DFT results

r2SCAN meta-GGA predicts that VRuPt2 (P4/mmm) has a field gradient Vzz (V) of -1.13 ×10²¹ V/m², a field gradient's asymmetry (V) of 0.00, a quadrupole coupling size (V) of 1.42 MHz, a highest NQR line (V) of 0.304 MHz, a field gradient Vzz (Ru) of -3.20 ×10²¹ V/m² and a field gradient's asymmetry (Ru) of 0.00.
r2SCAN meta-GGA gives Hf3Zr3MnBi2 (P-62m) a field gradient Vzz (Hf) of -6.43 ×10²¹ V/m², a field gradient's asymmetry (Hf) of 0.22, a quadrupole coupling size (Hf) of 524 MHz, a highest NQR line (Hf) of 112 MHz, a field gradient Vzz (Zr) of -7.32 ×10²¹ V/m² and a field gradient's asymmetry (Zr) of 0.65.
r2SCAN+rVV10 gives Na6SrI8 (Fm-3m) a field gradient Vzz (Na) of -0.046 ×10²¹ V/m², a field gradient's asymmetry (Na) of 0.86, a quadrupole coupling size (Na) of 0.114 MHz, a highest NQR line (Na) of 0.064 MHz and a field gradient Vzz (Sr) of 0.00 ×10²¹ V/m².
r2SCAN meta-GGA gives CaRu2GaC (Cmcm) a field gradient Vzz (Ca) of 0.72 ×10²¹ V/m², a field gradient's asymmetry (Ca) of 0.15, a quadrupole coupling size (Ca) of 0.708 MHz, a highest NQR line (Ca) of 0.151 MHz, a field gradient Vzz (Ru) of 4.23 ×10²¹ V/m² and a field gradient's asymmetry (Ru) of 0.60.
r2SCAN meta-GGA gives HfVGa (I4/mmm) a field gradient Vzz (Hf) of -7.85 ×10²¹ V/m², a field gradient's asymmetry (Hf) of 0.19, a quadrupole coupling size (Hf) of 640 MHz, a highest NQR line (Hf) of 137 MHz, a field gradient Vzz (V) of 3.41 ×10²¹ V/m² and a field gradient's asymmetry (V) of 0.21.
r2SCAN meta-GGA gives CaPd (Pnma) a field gradient Vzz (Ca) of -1.64 ×10²¹ V/m², a field gradient's asymmetry (Ca) of 0.51, a quadrupole coupling size (Ca) of 1.62 MHz, a highest NQR line (Ca) of 0.337 MHz, a field gradient Vzz (Pd) of 4.56 ×10²¹ V/m² and a field gradient's asymmetry (Pd) of 0.59.
r2SCAN meta-GGA predicts that Rb5TlF6 (C2/m) has a field gradient Vzz (Tl) of -0.177 ×10²¹ V/m² and a field gradient's asymmetry (Tl) of 0.97.
r2SCAN meta-GGA gives MnSi (P21/c) a field gradient Vzz (Mn) of 2.79 ×10²¹ V/m², a field gradient's asymmetry (Mn) of 0.54, a quadrupole coupling size (Mn) of 22.3 MHz, a highest NQR line (Mn) of 6.35 MHz, a field gradient Vzz (Si) of 2.20 ×10²¹ V/m² and a field gradient's asymmetry (Si) of 0.47.